Computed values

Sc10Ge3Si3 (P-62m) by DFT (r2SCAN) => mean interband ε2 from 800 to 2500 nm 21
Sc6Ni5Ga (Cmmm) by DFT (r2SCAN) => mean interband ε2 from 800 to 2500 nm 18
Ca2Au7 (Cmcm, No. 63) by DFT (r2SCAN) => mean interband ε2 from 800 to 2500 nm 47
Nb3CuC (Cmcm, No. 63) by DFT (r2SCAN) => mean interband ε2 from 800 to 2500 nm 37
Ho5Ge3C (P6_3/mcm, No. 193) by DFT (r2SCAN) => mean interband ε2 from 800 to 2500 nm 22
V2W5 (C2/m) by DFT (r2SCAN) => mean interband ε2 from 800 to 2500 nm 35
Ta2AuAl3 (P6_3/mmc, No. 194) by DFT (r2SCAN) => mean interband ε2 from 800 to 2500 nm 36
Au2PdGa (Fmmm, No. 69) by DFT (r2SCAN) => mean interband ε2 from 800 to 2500 nm 36